DFT results

According to PBE0, of the electrons alone, at long wavelengths, NbGaSrBaO6 [F-43m, no. 216] has a linear birefringence of 0.000 and a refractive index of 2.069.

According to r2SCAN, of the electrons alone, at long wavelengths, MgSm6Ge2S14 [P3, no. 143] has a linear birefringence of 0.020 and a refractive index of 2.579.

At the r2SCAN, of the electrons alone, at long wavelengths level, WHfCs2B2O9 [P2_12_12_1, no. 19] shows a linear birefringence of 0.014 and a refractive index of 1.658.

According to r2SCAN, of the electrons alone, at long wavelengths, BeCdS2 [I-42d, no. 122] has a linear birefringence of 0.086 and a refractive index of 2.317.